Calculated properties

* In₄AsP₃ (Amm2): r2SCAN+rVV10 In 5s PDOS per atom integrated over occupied states 1.0, mean energy of the filled indium 5s states measured from the valence band edge -6.04 eV, In 5p PDOS per atom integrated over occupied states 1.7, As 4s PDOS per atom integrated over occupied states 1.5, mean energy of the filled arsenic 4s states measured from the valence band edge -10.52 eV, As 4p PDOS per atom integrated over occupied states 3.8